{"compound": "Lu2NiIn2Sn4", "space_group": "Cmmm", "method": "DFT-r2SCAN", "total spin moment [μB/formula unit]": 0.00}
{"compound": "beta-Fe2O(PO4)", "space_group": "I41/amd", "method": "DFT-HSE06", "total spin moment [μB/formula unit]": 0.25}
{"compound": "CrPd2", "space_group": "P21/m", "method": "DFT-PBEsol", "total spin moment [μB/formula unit]": 0.00}
{"compound": "Mn5GaN2", "space_group": "Cmmm", "method": "DFT-r2SCAN", "total spin moment [μB/formula unit]": 0.00}
{"compound": "Bi2CdS4", "space_group": "R-3m", "method": "HSE06+D3", "total spin moment [μB/formula unit]": 0.00}
{"compound": "FeV2O3F6", "space_group": "C2", "method": "DFT-r2SCAN", "remark": "another spin order may be lower", "total spin moment [μB/formula unit]": 4.00}
{"compound": "Ni2FeGe", "space_group": "Fm-3m", "method": "DFT-r2SCAN", "total spin moment [μB/formula unit]": 0.00}
{"compound": "CaCuP", "space_group": "P63/mmc", "method": "DFT-r2SCAN", "total spin moment [μB/formula unit]": 0.00}
{"compound": "Ti2GaGe3", "space_group": "Amm2", "method": "DFT-r2SCAN", "total spin moment [μB/formula unit]": 0.00}
{"compound": "ScGdO3", "space_group": "P3m1", "method": "DFT-r2SCAN", "remark": "another spin order may be lower", "total spin moment [μB/formula unit]": 7.0}
{"compound": "ScHf2N3", "space_group": "C2/m", "method": "DFT-r2SCAN", "total spin moment [μB/formula unit]": 0.00}
{"compound": "Pr2FeCoSi6", "space_group": "P4mm", "method": "DFT-r2SCAN", "remark": "4f moments left out", "total spin moment [μB/formula unit]": 0.00}